Calculated properties

When a Mg-for-Cu substitution (Mg_Cu) in CuTiPSe5 (P-1, triclinic) (Wyck. 2i, x/a = 0.04, y/b = 0.35, z/c = 0.37) is calculated with r2SCAN+rVV10 with HSE06 band edges, the unpaired electrons (charge +1) is 0.00 and the unpaired electrons (charge 0) is 1.

We ran DFT (r2SCAN) on Ag2GaSnS4 (I-4, tetragonal) and found that its electrons per atom (filled shells, Ag 4d) is 9.8, its band centre from the Fermi level (filled shells, Ag 4d) is -4.00 eV, its electrons per atom (filled shells, Ga 4s) is 1.0, its band centre from the Fermi level (filled shells, Ga 4s) is -9.17 eV, its electrons per atom (filled shells, Ga 4p) is 1.7 and its electrons per atom (filled shells, Sn 5s) is 1.6.